Computed values

r²SCAN+rVV10 gives Sr4UN4 (No. 12) a magnetization M of 0.06 μB/atom.
r²SCAN with HSE06 band edges predicts that Si substituting for Al in Sr5CaAl2O8F2 (No. 42) has an unpaired-spin count for q = +1 of 0.00, an unpaired-spin count for q = 0 of 1 and an unpaired-spin count for q = -1 of 0.00.
r²SCAN shifted to the HSE06 gap gives Ca3C3Se (No. 65) a threshold energy for direct absorption of 10 per micrometer of 2.49 eV and a limiting efficiency of a 0.5-micrometre-thick solar cell based on the direct absorption spectrum of 27.5 %.
r²SCAN+U gives Na2Sc2MoO6 (No. 12) a hole effective mass at 18° from the a axis of 1.8 m0, a m_h* (∥ b) of 3.6 m0 and a hole effective mass at 18° from the normal to the ab plane of 4.4 m0.
r²SCAN gives YAsP4 (No. 11) an Y phonon band center of 141 1/cm, an As phonon band center of 164 1/cm and a P phonon band center of 305 1/cm.
r²SCAN predicts that Sc4RhAl12 (No. 229) has a main component V_zz of the EFG tensor at Sc of 1.91 ×10²¹ V/m², a Sc quadrupolar asymmetry parameter η_Q of 0.00, a Sc quadrupolar coupling magnitude of 10.1 MHz, a highest ν_NQR(Sc) of 2.17 MHz and a main component V_zz of the EFG tensor at Rh of 0.00 ×10²¹ V/m².
a switching path (energies and Berry phases in r²SCAN+U) gives tetragonal perovskite TiSnO3 (P4mm) an ideal polarisation reversal field of 15.2 MV/cm.
GGA-PBEsol predicts that Ga3AlAs2Sb2 (No. 160) (+2% [1-100] uniaxial strain) has a lowest Γ-point phonon frequency excluding acoustic modes (imaginary reported as negative) of 38.09 1/cm.
LDA predicts that ZrZnSnAl (Pmmm) has a bulk elastic modulus of 108 GPa.
r²SCAN predicts that Rb2HgGeSe4 (I-42m) has a computed E_g (direct) of 2.093 eV.
r²SCAN+rVV10 predicts that Cs2Rb3Cl5 (No. 12) has a ⟨q_Bader⟩(Cs) of 0.86 e, a ⟨q_Bader⟩(Rb) of 0.85 e and a ⟨q_Bader⟩(Cl) of -0.85 e.
r²SCAN + spin-orbit coupling gives hole carriers in Er2O2Se (erbium oxyselenide) (No. 164) a thermoelectric power (TEP) at room temperature with doping of 1e+18 per cubic centimetre of 485 μV K⁻¹, a thermoelectric power (TEP) at room temperature with doping of 1e+19 per cubic centimetre of 290 μV K⁻¹, a thermoelectric power (TEP) at room temperature with doping of 1e+20 per cubic centimetre of 124 μV K⁻¹ and a thermoelectric power (TEP) at room temperature with doping of 1e+21 per cubic centimetre of 36 μV K⁻¹.
r²SCAN+rVV10 gives Im-3m W(100) on P-1 HfZrO4(001) [baddeleyite (001)] (remark: this method failed a lab check: work of separation) a work per unit area to separate the interface into two free surfaces of 2.75 J/m².
r²SCAN predicts that In2TiSe5 (C2/m) has a crystal density of 5.33 g/cm3, an energy relative to the most stable decomposition products of 78 meV atom⁻¹ and an E_coh of 3.61 eV atom⁻¹.
r²SCAN gives Ti2Fe2Ru2GaAl (No. 115) a logarithmic volume derivative of the magnetic moment of 2.19 and a bulk modulus B of 183 GPa.
r²SCAN predicts that K4LiPu3O12 (Im-3m) has a hole effective density of states (Nv) at room temperature of 1.9e+20 per cm³, a separation of the two highest valence bands in the VBM spin channel of 0.01 eV and an energy spacing ΔE between the α- and β-spin valence-band tops of 1.01 eV.